DFT results

| crystal | symmetry | functional | result |
|---|---|---|---|
| B2O3 | P1 | HSE06 hybrid DFT | calculated least direct gap 8.47 eV |
| MnPd6Bi | P4/mmm | r2SCAN meta-GGA | magnetic moment 0.63 μB per atom |